Computed values

At the SevenNet-l3i5 (machine-learned potential) level, BaSn2O3 in Imma, No. 74 (remark: doubtful: it relaxed to a cell whose proportions differ from the given one's by over 8%) shows a unit cell volume of 551.9 Å³, a number of formula units Z of 4 and a volume per atom of 23.00 Å³.
At the DFT-PBEsol level, SnGeSi2O8 in Pm shows a unit cell volume (12 atoms) of 111.3 Å³ and a volume per atom of 9.279 Å³.
At the r²SCAN+rVV10 level, YZnAsO in P4/nmm, No. 129 shows a unit cell volume (Z = 2) of 135.9 Å³.
According to rVV10, WReS2Te2 in Cm, No. 8 has a unit cell volume (24 atoms) of 539.5 Å³ and a volume per atom of 22.48 Å³.
At the PET-OMat-S (machine-learned potential) level, La2AgSn in Fm-3m, No. 225 shows a unit cell volume of 474.9 Å³, a number of formula units Z of 4 and a volume per atom of 29.68 Å³.
At the r²SCAN+rVV10 level, B2 ScAg in Pm-3m shows a unit cell volume (Z = 1) of 39.32 Å³.
At the PET-OMAD-S (machine-learned potential) level, HfSe2 in P21/c shows a unit cell volume of 265.5 Å³ and a number of formula units Z of 4.
At the DFT-r2SCAN level, Y5Hf3N8 in R-3m, No. 166 shows a unit cell volume (hexagonal axes, Z = 3) of 637.0 Å³.
At the DFT-r2SCAN level, Co6Cu in C2/m, No. 12 shows a unit cell volume (14 atoms) of 152.7 Å³.
At the DFT-PBEsol level, SiC7 in P-43m, No. 215 shows a unit cell volume (8 atoms) of 54.40 Å³.
According to DFT-r2SCAN, MgAg2GeSe4 in P1, No. 1 has a unit cell volume of 413.6 Å³ and a number of atoms in the cell of 16.
At the HSEsol level, ThCr2Si2-type BaPd2As2 in I4/mmm shows a unit cell volume of 202.4 Å³ and a number of atoms in the cell of 10.
At the DFT-r2SCAN level, Ta2ZnC in P63/mmc shows a unit cell volume (8 atoms) of 113.8 Å³.
At the DFT-r2SCAN level, SrSn3 in R-3m, No. 166 shows a unit cell volume (hexagonal axes) of 1425 Å³ and a number of atoms in the cell of 48.
According to Stillinger-Weber (force field), Hg4SSeTe2 in P-42m, No. 111 has a unit cell volume of 239.7 Å³ and a number of formula units Z of 1.
At the DFT-r2SCAN level, LaMnSi in P4/nmm, No. 129 shows a unit cell volume (Z = 2) of 133.1 Å³ and a volume per atom of 22.19 Å³.
At the DFT-r2SCAN level, Sc2Ir5Ge in Pbam, No. 55 shows a unit cell volume (16 atoms) of 240.6 Å³.
According to DFT-HSE06, SrRhAl4Si2 in P4/mmm, No. 123 has a unit cell volume of 146.1 Å³ and a number of atoms in the cell of 8.
At the MACE-MPA-0 (machine-learned potential) level, Ti6CuGa2 in P-62m, No. 189 shows a unit cell volume of 145.4 Å³, a number of atoms in the cell of 9 and a volume per atom of 16.16 Å³.
At the DFT-r2SCAN level, K2Pt in Fm-3m, No. 225 shows a unit cell volume of 430.0 Å³ and a number of atoms in the cell of 12.
At the DFT-r2SCAN level, Y6Mg5Al in Cmmm, No. 65 shows a unit cell volume (24 atoms) of 644.6 Å³.
At the MACE-MPA-0 (machine-learned potential) level, IrPtCuAl3 in P4mm shows a unit cell volume of 82.43 Å³, a number of formula units Z of 1 and a volume per atom of 13.74 Å³.
According to GAM, Ba4AsP in P4/mmm, No. 123 has a unit cell volume of 247.5 Å³ and a number of formula units Z of 1.
At the DFT-r2SCAN level, Ge2Sb2Se5 in Cm, No. 8 shows a unit cell volume (18 atoms) of 480.2 Å³.
According to DFT-HSE06, Ca3Se2Te in P-3m1 has a unit cell volume (6 atoms) of 169.5 Å³.
At the DFT-HSE06 level, In(OH)3 in R-3, No. 148 shows a unit cell volume (hexagonal axes) of 764.4 Å³ and a number of formula units Z of 12.
At the DFT-r2SCAN level, Y3SnSe2 in P-3m1, No. 164 shows a unit cell volume of 157.3 Å³ and a number of atoms in the cell of 6.
At the DFT-PBEsol level, MoCl3 in R-3c (remark: not the ground state) shows a unit cell volume (hexagonal axes, 24 atoms) of 521.8 Å³ and a volume per atom of 21.74 Å³.
At the PET-OMat-S (machine-learned potential) level, SrCa2N2 in P-3m1 shows a unit cell volume (5 atoms) of 94.89 Å³ and a volume per atom of 18.98 Å³.
At the r²SCAN+rVV10 level, SiPN3 in Cc shows a unit cell volume of 221.8 Å³, a number of formula units Z of 4 and a volume per atom of 11.09 Å³.
According to MACE-MPA-0 (machine-learned potential), LaSc2O4I in P4/mmm, No. 123 has a unit cell volume of 142.6 Å³, a number of atoms in the cell of 8 and a volume per atom of 17.83 Å³.
At the DFT (LDA) level, Sr2SnTiO6 in Amm2 shows a unit cell volume of 248.2 Å³ and a number of atoms in the cell of 20.